Formula & Symmetry & Theory & Result \\
\hline
LiScIn$_2$Cl$_6$ & Fm$\bar{3}$m & r²SCAN+rVV10 shifted to the HSE06 gap & absorption threshold for vertical transitions at α = 10 μm⁻¹ 4.64 eV; direct contribution to the absorption coefficient at 589 nm 0.00 per μm; photovoltaic efficiency limit of a 0.5 μm film from direct optical transitions 0.0 % \\
Ba2CaCuSb2F14 & C2/c & r2SCAN & electron effective mass for density of states calculations 19 m0; electron effective density of states (Nc) at 300 K 2.1e+21 per cm³; gap to the next-higher conduction band in the same spin channel 0.00 eV; energy of the opposite-spin conduction band minimum above the CBM 2.92 eV; hole effective mass m$_h$* 7.5 m0; density of states effective mass of holes 6.6 m0 \\